crystal; symmetry; method; result
CdTa2O6; P21/c; PBE; "volume of the unit cell (18 atoms) 232.0 Å³; volume per atom 12.89 Å³"
Nd3Ni13B2; P6/mmm; PBE; "volume of the unit cell (Z = 1) 240.7 Å³; volume per atom 13.37 Å³"